DFT results

Calculations on Ca2PtSi3 in Fmmm with r2SCAN meta-GGA yield an energy above the convex hull of 7 meV per atom, an E_coh of 4.82 eV per atom, a total density of states (TDOS) at EF of 0.33 per eV per atom, a Sommerfeld constant without mass enhancement of 4.68 mJ/(mol K²), a crystallographic density Dx of 4.79 g/cm3 and a formation enthalpy with spin-orbit coupling of -0.835 eV per atom.